{"compound": "CaCuSn", "space_group": "Pnma, orthorhombic", "method": "DFT-LDA", "density of states within about 0.4 eV of the Fermi level [states/eV per atom]": 0.436}